Calculated properties

a hydrogen-like model (on r2SCAN's band mass) gives a P substitutional on S (P_{S}) in CuGaTeS (Cc, #9) (remark: a hydrogen-like estimate) a defect's deepest level, from the nearer band edge of 0.04 eV and a defect's acceptor level, above the valence-band top of 0.04 eV. r2SCAN+rVV10, against HSE06's band edges gives an Al interstitial (Al_{i}) in Bi3SbTe6 (P21/m, #11) a defect's deepest level, from the nearer band edge of 0.07 eV.